{"formula": "Ni3Sb on α-Ga2O3(0001)", "xc": "r2SCAN meta-GGA", "interface energy per unit area [J/m2]": 1.38}
{"formula": "TiSb2 on AlGaN2(000-1)", "xc": "r2SCAN meta-GGA", "interface energy per unit area [J/m2]": 0.72}
{"formula": "ZrGe on SiGe(001)", "xc": "r2SCAN meta-GGA", "interface energy per unit area [J/m2]": 1.34}
{"formula": "ZrRh3–InAlP2 (001) interface", "xc": "r2SCAN meta-GGA", "interface energy per unit area [J/m2]": -0.19}
{"formula": "VSb2 on 3C-SiC(001)", "xc": "r2SCAN meta-GGA", "interface energy per unit area [J/m2]": 1.49}
{"formula": "Nb5Si3–InGaP2 (001) interface", "xc": "r2SCAN meta-GGA", "interface energy per unit area [J/m2]": 0.62}
{"formula": "WSi2–In2AsP (110) interface", "xc": "r2SCAN meta-GGA", "interface energy per unit area [J/m2]": 1.98}
{"formula": "Er3Si5–AlP (001) interface", "xc": "r2SCAN meta-GGA", "interface energy per unit area [J/m2]": 0.14}
{"formula": "ScAs–β-Ga2O3 (001) interface", "xc": "r2SCAN meta-GGA", "interface energy per unit area [J/m2]": -1.41}
{"formula": "ScSi–Si (110) interface, with interfacial Ir", "xc": "r2SCAN meta-GGA", "interface energy per unit area [J/m2]": 0.39}
{"formula": "Lu–InAlP2 (001) interface", "xc": "r2SCAN meta-GGA", "interface energy per unit area [J/m2]": -2.38}
{"formula": "ZrPt3–CdSe (0001) interface", "xc": "r2SCAN meta-GGA", "interface energy per unit area [J/m2]": 1.09}
{"formula": "Ti2Ga–β-Ga2O3 (100) interface", "xc": "r2SCAN meta-GGA", "interface energy per unit area [J/m2]": -1.24}
{"formula": "Sc3Si5–Si (110) interface, with interfacial Zr", "xc": "r2SCAN meta-GGA", "interface energy per unit area [J/m2]": 0.15}
{"formula": "RuGa–AlN (0001) interface", "xc": "r2SCAN meta-GGA", "interface energy per unit area [J/m2]": 2.37}
{"formula": "Sm–AlGaSb2 (001) interface", "xc": "r2SCAN meta-GGA", "interface energy per unit area [J/m2]": -2.65}